When trigonal ordered Zr0.75Ti0.25Sb (P3m1, No. 156) is calculated with DFT (PBEsol), the density of states N(E) averaged over approximately E_F ± 0.2 eV is 0.437 states/eV per atom, the Voigt–Reuss–Hill shear modulus is 48.14 GPa, the polycrystalline Young's modulus (Hill) is 124.7 GPa, the C11 is 134.0 GPa, the C12 is 75.94 GPa and the C13 is 86.61 GPa.

When In on Bi's site in Bi3InMo2O12 (C2/c) (site 4e at 0 0.16 0.25) is calculated with r2SCAN with HSE06 band edges, the (+3/+4) thermodynamic transition level below the conduction band edge is 3.56 eV, the (-1/0) thermodynamic transition level above the valence band edge is 3.08 eV, the (-1/0) thermodynamic transition level below the conduction band edge is 0.87 eV, the (-2/-1) thermodynamic transition level above the valence band edge is 3.32 eV and the (-2/-1) thermodynamic transition level below the conduction band edge is 0.64 eV.

We ran r2SCAN meta-GGA on trigonal O6Ta2Zn (P321, No. 150) (at 600 K) and found that its phonon thermal conductivity in the a direction inside one 100 nm grain is 2.3 W/(m·K), its lattice thermal conductivity κ_L of an individual 100 nm crystallite along the b axis is 2.3 W/(m·K) and its κ_L along c in a single 100 nm grain is 2.8 W/(m·K).

When CsK2Na2H5 (C2/m) is calculated with r2SCAN meta-GGA, the atomic volume is 21.9 Å³ per atom.

When Ni on Si's site in amorphous Hf2Si2O5N2 is calculated with HSE06 hybrid DFT (remark: this method missed its lab check in oxides; a learned potential made the glass; only 3 of 6 sites gave a value), the σ[ε_vert(0→-1) − E_VBM] over sites is 0.27 eV.

We ran r2SCAN meta-GGA on hexagonal Al2CoTa6 (P-62m, No. 189) and found that its resistivity–mean free path product along the worst axis is 52.7 ×10⁻¹⁶ Ω m².

We ran r2SCAN with HSE06 band edges on CoSn2 on β-Ga2O3(100) (remark: this method failed its lab check) and found that its electron injection barrier is 0.88 eV and its hole injection barrier is 3.30 eV.

We ran dielectric-dependent PBE0 on single-layer WS2 covered by amorphous BeO (remark: a learned potential made the glass; this method failed its lab check) and found that its calculated electronic band gap of the insulating layer is 8.335 eV.